DFT results

r2SCAN+U predicts that SrVSi₂O₇ (Cmcm) has a Neel temperature of 0.60 K, a mean field temperature of 6.3 K and a Curie Weiss temperature of -6.2 K.

r2SCAN+U predicts that Ba4MnRuO8 (Cmmm) has a Neel temperature of 21 K, a mean field temperature of 66 K and a Curie Weiss temperature of -98 K.

r2SCAN+U predicts that La₂MnCrO₆ (P-1) has a Neel temperature of 95 K, a mean field temperature of 137 K, a Curie Weiss temperature of -68 K, a magnon bandwidth of 30 meV, a fastest magnon speed of 6.0 km/s and a slowest magnon speed of 4.9 km/s.

r2SCAN+rVV10 predicts that Na₂OsBr₆ (P2₁/c) has a Neel temperature of 11 K, a mean field temperature of 28 K, a Curie Weiss temperature of -2.4 K, a magnon bandwidth of 13 meV and a fastest magnon speed of 4.5 km/s.